At the r2SCAN level, cuprorivaite (CaCuSi4O10) shows a total spin moment of 1.00 μB/formula unit.
At the rMS-RPBEl level, Fe5Ga3 (Cmmm) shows a total spin moment of 10.14 μB/formula unit.
According to r2SCAN, α-Co2SiO4 has a total spin moment of 1.50 μB/formula unit.
According to r²SCAN+U+rVV10, Pr2CuFeO6 (P21/c) (remark: 4f moments left out) has a total spin moment of 3.0 μB/formula unit.
According to TASK, Gd3RbTl2S6 (C2/m) (remark: another spin order may be lower) has a total spin moment of 21.0 μB/formula unit.
According to r2SCAN, Fe2SiP (Pmc21) has a total spin moment of 0.00 μB/formula unit.
According to HSE06, K2MnGe3O8 (R3m) has a total spin moment of 0.00 μB/formula unit.
At the PBEsol level, La2Cr4Si3GeC2 (I4mm) (remark: another spin order may be lower) shows a total spin moment of 0.99 μB/formula unit.
According to r²SCAN+rVV10, SiO2 (P2/c) has a total spin moment of 0.00 μB/formula unit.
According to r²SCANh, Sr24Ti7O36(CO4) (I-4m2) has a total spin moment of 0.00 μB/formula unit.
According to PBE, RbUTeSe (R-3m) has a total spin moment of 3.0 μB/formula unit.
At the r²SCAN+rVV10 level, Ag4Bi7As8 (P21/m) shows a total spin moment of 0.00 μB/formula unit.
At the r2SCAN level, Zr19Te20 (Pm) shows a total spin moment of 0.00 μB/formula unit.
At the r2SCAN level, HfCo2In (Fm-3m) (remark: other calculations of this phase find no net moment) shows a total spin moment of 1.17 μB/formula unit.
According to HSE06, Cr3F8 (P-1) has a total spin moment of 4.00 μB/formula unit.
At the r2SCAN level, Mg2Zn3SeS4 (Cm) shows a total spin moment of 0.00 μB/formula unit.
According to r²SCAN+rVV10, In3AsSe3 (P3m1) has a total spin moment of 0.00 μB/formula unit.
According to HSE06, L10 MnNi (P4/mmm) (remark: other calculations of this phase find no net moment) has a total spin moment of 5.0 μB/formula unit.
At the r²SCAN+U level, Li5CrBr4Cl4 (Cmmm) shows a total spin moment of 0.00 μB/formula unit.
According to HSE06, YNiO3 (P21/c) has a total spin moment of 1.0 μB/formula unit.
At the r2SCAN level, Cu2TiO3 (Cm) shows a total spin moment of 0.00 μB/formula unit.
At the LDA level, CaMgMn2Bi4 (Pmm2) shows a total spin moment of 0.00 μB/formula unit.
At the r2SCAN level, PbGaSbO6 (P42nm) shows a total spin moment of 0.00 μB/formula unit.
At the r2SCAN level, LiRuO3 (C2/m) shows a total spin moment of 0.00 μB/formula unit.